- Al$_2$NiO$_4$ spinel, Ti atom occupying an Al lattice site, on 1 of 8 sublattice sites: DFT-r2SCAN N(E) within ~0.4 eV of E$_F$ 0.158 states/eV per atom, spin polarization near the Fermi level -99.70 %, net spin magnetization integrated over the cell 7 μ_B, highest spin magnetic moment among all atomic sites 1.598 μ_B
- Al$_4$Co$_3$Pt [P4/mmm], Ge atom occupying an Al lattice site, on 1 of 16 sublattice sites: BEEF-vdW N(E) within ~0.4 eV of E$_F$ 0.487 states/eV per atom
- Ba$_5$Ca [P$\bar{6}$2m]: HISS N(E) within ~0.4 eV of E$_F$ 1.469 states/eV per atom, shear modulus (VRH average) 4.65 GPa, Hill Young's modulus E$_H$ 11.79 GPa, elastic stiffness c11 14.64 GPa, elastic stiffness c12 8.52 GPa, elastic stiffness c13 1.49 GPa
- PtSe$_6$SnV [Cm], NM calculation: DFT (LDA) N(E) within ~0.4 eV of E$_F$ 0.608 states/eV per atom
- In$_3$La$_2$Zn$_2$ [P2$_1$/m], neutral La monovacancy (12-fold site), calculated in a cell of 28 atoms: DFT-r2SCAN N(E) within ~0.4 eV of E$_F$ 0.556 states/eV per atom
- Pt$_4$Ta [I4/m]: HSEsol+SOC N(E) within ~0.4 eV of E$_F$ 0.658 states/eV per atom
- BiNb$_2$V [P4/mmm]: DFT-PBEsol N(E) within ~0.4 eV of E$_F$ 0.760 states/eV per atom, highest Γ-point phonon frequency of the simulation cell 256.6 1/cm
- B2 AlRh [Pm$\bar{3}$m], Nb atom occupying an Al lattice site, on 1 of 16 sublattice sites: r2SCAN+D3(BJ)-ATM N(E) within ~0.4 eV of E$_F$ 0.437 states/eV per atom